First-principles data

| Compound | Space group | Theory | Remark | Result | expt. |
|---|---|---|---|---|---|
| Ba2MgF6 | I4/mmm | r2SCAN meta-GGA | - | E above hull 7 meV/atom; cohesive energy 5.30 eV/atom; density 5.14 g/cm³ | - |
| SrNdCuS3 | Pnma | r2SCAN meta-GGA | 4f levels left out | E above hull 0.0 meV/atom; density 4.71 g/cm³ | - |
| tetragonal Mg(H2PO2)2·6H2O | P42/nmc | r2SCAN+rVV10 | - | E above hull 34 meV/atom; cohesive energy 3.83 eV/atom; density 1.65 g/cm³ | Mg(H2PO2)2(H2O)6 (cubic): density 1.59 g/cm³ |
| orthorhombic C15H11NS | Cmc21 | r2SCAN+rVV10 | - | E above hull 261 meV/atom; cohesive energy 5.22 eV/atom; density 1.43 g/cm³ | - |
| post-spinel NaMn2O4 | - | r2SCAN+U | - | E above hull 0.0 meV/atom; density 4.61 g/cm³ | - |
| BaZrGeO5 | C2/c | r2SCAN meta-GGA | - | E above hull 13 meV/atom; cohesive energy 6.18 eV/atom; density 5.26 g/cm³ | - |
| trigonal SrPaNbO6 | P-31c | r2SCAN meta-GGA | - | E above hull 99 meV/atom; cohesive energy 6.91 eV/atom; density 5.97 g/cm³; DFT+SOC formation energy -3.411 eV/atom | - |
| monoclinic CsLaSiSe4 | P21 | r2SCAN+rVV10 | - | E above hull 0.0 meV/atom; cohesive energy 4.49 eV/atom; density 4.68 g/cm³ | - |
| Ba3CrNp2O9 | Cm | r2SCAN+U | - | E above hull 28 meV/atom; density 7.82 g/cm³ | - |
| monoclinic SbBO3 | Cc | r2SCAN+rVV10 | - | E above hull 93 meV/atom; cohesive energy 5.47 eV/atom; density 4.38 g/cm³; DFT+SOC formation energy -1.930 eV/atom | - |
| monoclinic K4Co(PO4)2 | C2/m | r2SCAN+U | - | E above hull 5 meV/atom; density 3.14 g/cm³ | - |
| monoclinic Cs3ScNp2S6 | C2/m | r2SCAN+rVV10 | - | E above hull 12 meV/atom; cohesive energy 4.85 eV/atom; density 5.35 g/cm³; DFT+SOC formation energy -1.912 eV/atom | - |
| triclinic TlNpH2F8 | P-1 | r2SCAN+rVV10 | - | E above hull 68 meV/atom; cohesive energy 4.27 eV/atom; density 5.63 g/cm³; DFT+SOC formation energy -2.683 eV/atom | - |
| Ca5Mn4O9 | Cm | r2SCAN+U | - | E above hull 24 meV/atom; density 4.18 g/cm³ | - |
| orthorhombic C8H6Br2N2S | Pca21 | r2SCAN+rVV10 | - | E above hull 337 meV/atom; cohesive energy 4.76 eV/atom; density 2.24 g/cm³ | - |
| diopside-type CaMgGe2O6 | - | r2SCAN meta-GGA | - | E above hull 70 meV/atom; cohesive energy 5.25 eV/atom; density 4.15 g/cm³ | - |
| Yb(SeO3)F | P-1 | r2SCAN meta-GGA | - | E above hull 0.0 meV/atom; cohesive energy 4.69 eV/atom; density 5.67 g/cm³; DFT+SOC formation energy -2.387 eV/atom | - |
| cubic Sr2FeRuO6 | Fm-3m | r2SCAN+U | - | E above hull 0.0 meV/atom; density 5.87 g/cm³ | - |
| tetragonal MgCdIn2Cl6 | P4mm | r2SCAN+rVV10 | - | E above hull 44 meV/atom; cohesive energy 3.09 eV/atom; density 3.71 g/cm³ | - |
| Cs3NaMnCl6 | R-3c | r2SCAN+U+rVV10 | - | E above hull 4 meV/atom; density 3.35 g/cm³ | - |
| monoclinic PuGeI6 | C2/m | r2SCAN+rVV10 | - | E above hull 92 meV/atom; cohesive energy 2.83 eV/atom; density 5.57 g/cm³; DFT+SOC formation energy -0.767 eV/atom | - |
| rhombohedral CoSc2TiO6 | R3 | r2SCAN+U | - | E above hull 22 meV/atom; density 4.41 g/cm³ | - |
| YCo(CN)6 | P63/mmc | r2SCAN meta-GGA | - | E above hull 235 meV/atom; cohesive energy 6.08 eV/atom; density 1.63 g/cm³ | - |
| Tl2PoCl6 | P21/c | r2SCAN+rVV10 | - | E above hull 0.0 meV/atom; cohesive energy 2.79 eV/atom; density 5.27 g/cm³; DFT+SOC formation energy -1.013 eV/atom | - |
| orthorhombic CsAgThTe3 | Cmcm | r2SCAN+rVV10 | - | E above hull 0.0 meV/atom; cohesive energy 4.18 eV/atom; density 6.44 g/cm³; DFT+SOC formation energy -1.209 eV/atom | - |
| orthorhombic Rb2LiTaTe4 | Fddd | r2SCAN+rVV10 | - | E above hull 30 meV/atom; cohesive energy 3.60 eV/atom; density 4.74 g/cm³; DFT+SOC formation energy -0.897 eV/atom | - |
| monoclinic (NH4)2C8O4F4 | C2/m | r2SCAN+rVV10 | - | E above hull 203 meV/atom; cohesive energy 4.81 eV/atom; density 1.98 g/cm³ | - |
| Ra2CuCl6 | P21/c | r2SCAN+U+rVV10 | - | E above hull 12 meV/atom; density 4.66 g/cm³; DFT+SOC formation energy -2.167 eV/atom | - |
| trigonal Ho2O2Se | P-3m1 | r2SCAN meta-GGA | 4f levels left out | E above hull 0.0 meV/atom; density 8.67 g/cm³ | - |
| K3CrO4 | Fmm2 | r2SCAN+U | - | E above hull 43 meV/atom; density 2.81 g/cm³ | - |
| orthorhombic Lu(OH)2Cl | Pnma | r2SCAN+rVV10 | - | E above hull 0.0 meV/atom; cohesive energy 5.03 eV/atom; density 6.03 g/cm³ | - |
| Ho5Re2O12 | C2/m | r2SCAN meta-GGA | 4f levels left out | E above hull 0.0 meV/atom; density 9.44 g/cm³; net magnetic moment excluding 4f moments 1 μB per formula unit; DFT+SOC formation energy -3.212 eV/atom | - |